DFT results

| Compound | Method | Remark | Result |
|---|---|---|---|
| BP(110) with a FePd(100) overlayer | r2SCAN+rVV10 | this method failed a lab check: work of separation | work of separation W_sep 2.51 J/m2 |
| BaZnOS(001) with a SrMg2As2(0001) overlayer | r2SCAN+rVV10 | - | work of separation W_sep 0.516 J/m2; minimum interfacial distance 2.40 Å; interfacial dipole energy -0.413 eV |